Computed values

crystal & space group & functional & elastic modulus c11 [GPa] & elastic modulus c12 [GPa] & elastic modulus c13 [GPa] & elastic modulus c33 [GPa] & elastic modulus c44 [GPa] \\
\hline
YCo₄Si & P6̄m2, no. 187 & r2SCAN & 215 & 106 & 107 & 272 & 78.2 \\